Simulation summary

Compound  Space group  Method  Result
Ba6Ti3Te2O18  R-3m  r2SCAN  unit cell volume (hexagonal axes) 1179 Å³; number of atoms in the cell 87
Ti7Al6  R-3m  r2SCAN  unit cell volume (hexagonal axes) 641.2 Å³; number of formula units Z 3